DFT results

## wurtzite BeO (space group P63mc)
r²SCAN results
volumetric mass density: 3.03 g cm⁻³
formation energy with respect to competing phases: -2964 meV atom⁻¹
cohesive energy Ec: 6.30 eV/atom
measured: density 3.0104 g/cm³ (bromellite, X-ray density), cohesive energy 6.12 eV per atom (heats of formation)

## CaZn2N2 (space group P-3m1)
AFQMC on cohesion (against r2SCAN) results
AFQMC correction to E_coh: -0.09 eV/atom

## WS2, doped with 10^19.3 cm⁻³ Nb, grown at 1100 °C with anion share 0.9
VASP (PBEsol) results
log10 of the hole concentration in cm⁻³: 18.72
supersaturation (μ − μ_sat): -1.08 eV

## BN (space group Fmm2, no. 42), 2D slab, 1L nanosheet
r²SCAN results
remark: doubtful: it includes the strain energy of another functional's geometry
formation enthalpy: -1.40 eV/atom

## Li3DyS3 (space group Pm, no. 6)
r²SCAN results
formation enthalpy: -1.83 eV/atom

## Tl2PbTe2 (space group R-3m, no. 166)
r2SCAN+rVV10 results
volume: 34.9 Å³/atom

## TlBS3 (space group P21/c, no. 14)
r²SCAN results
volumetric mass density: 4.69 g cm⁻³
formation energy with respect to competing phases: 8 meV atom⁻¹
cohesive energy Ec: 3.88 eV/atom

## FeCoPt (space group Imm2, no. 44)
r²SCAN results
largest atomic magnetic moment: 3.18 Bohr magnetons
Js: 1.62 T
absolute spin polarisation at the Fermi level: 43 %
energy change from FM to the most stable non-FM ordering: 35 meV per magnetic atom

## Ra2GaNbO6 (space group Fm-3m, no. 225)
r2SCANh results
volume: 13.6 Å³/atom

## NaAgC2 (space group P4/mmm, no. 123)
DD-r2SCANH with spin-orbit coupling results
computed E_gap: 2.77 eV

## RbReO2Cl4 (space group P1, no. 1)
r2SCAN+rVV10 results
formation enthalpy: -1.46 eV/atom

## ZnSiN2 (space group R-3m, no. 166), +3% strain along the [1-100] axis, no transverse cell relaxation
GGA-PBEsol results
energy difference ΔE with respect to the unstrained lattice: 11.28 meV atom⁻¹
uniaxial normal stress (compression negative): 14.45 GPa

## CsKI3 (space group I4/mmm, no. 139)
r2SCAN+rVV10 results
net magnetic moment μ: 0.00 μB per atom

## chalcopyrite MgSiP2 (space group I-42d)
r²SCAN results
volumetric mass density: 2.28 g cm⁻³
formation energy with respect to competing phases: -77 meV atom⁻¹
cohesive energy Ec: 3.81 eV/atom
measured: density 2.29 g/cm³ (chalcopyrite, from lattice constants)

## half-Heusler TiNiGe
PET-OMat-S (machine-learned potential) results
wavenumber of the lowest-lying optical phonon at the Brillouin zone centre (negative if imaginary): 235.1 cm-1
directionally averaged lattice thermal conductivity κL at 300 K: 19.35 W/(m·K)
average lattice thermal conductivity of the isotopically pure crystal at 300 K: 21.42 W/(m·K)

## Hf2Sb (space group I4/mmm, no. 139), (001) slab
r2SCAN+rVV10 results
vacuum work function: 4.55 eV

## LaThN2 (space group I41/amd, no. 141), (100) slab
r²SCAN results
vacuum work function: 1.84 eV

## NiBi6Br (space group C2/m)
r2SCAN+rVV10 results
volumetric mass density: 9.04 g cm⁻³
formation energy with respect to competing phases: 46 meV atom⁻¹
cohesive energy Ec: 2.80 eV/atom
DOS(EF): 0.28 per eV per atom

## MgTi2Ir2Sn2 (space group I-42d, no. 122)
r²SCAN results
net magnetic moment μ: 0.00 μB per atom

## As2O3 (space group Pc)
r2SCAN+D4 results
volumetric mass density: 4.59 g cm⁻³
formation energy with respect to competing phases: 312 meV atom⁻¹
DOS(EF): 0.11 per eV per atom
measured: As2O3 (phase not stated): density 3.86 g/cm³ (printed as specific gravity)

## Li2RuRh3Ga2 (space group Pn-3m, no. 224)
r²SCAN results
formation enthalpy: -0.38 eV/atom

## Y5CoGe3 (space group P63/mcm)
r²SCAN results
computed E_gap: 0.00 eV

## NaYGe2N4 (space group I-4, no. 82)
a calculation of effective masses (r2SCAN on LDA's structure, without spin-orbit coupling) results
minimum directional electron effective mass: 0.32 mₑ
m*e along the heaviest axis: 0.37 mₑ
electron effective mass for density of states calculations: 0.35 mₑ
energy of the next band above the CBM at the same k-point, relative to the CBM: 1.35 eV
minimum CB to CB+1 separation ΔE_min around the CBM: 1.23 eV
average effective mass of holes: 1.05 mₑ

## BaSe (space group Fm-3m, no. 225), with the lattice vectors of PbSe
GGA-PBEsol results
mean nearest-neighbour (NN) spacing: 3.051 angstrom
⟨d⟩ from the Ba site to its 6 NNs: 3.051 angstrom